Computed values

FeCrSb8 (space group C2/c, no. 15)
functional: PBE
unit cell volume (40 atoms): 1082 Å³

LaSi3 (space group Pmmn, no. 59)
functional: r²SCAN+SOC
unit cell volume: 157.2 Å³
number of atoms in the cell: 8
volume per atom: 19.65 Å³

delta-TaN (space group Fm-3m, no. 225)
functional: r2SCAN
unit cell volume (8 atoms): 85.19 Å³

Y2CsBr7 (space group Cmmm, no. 65)
functional: mBEEF
unit cell volume (Z = 2): 743.2 Å³
volume per atom: 37.16 Å³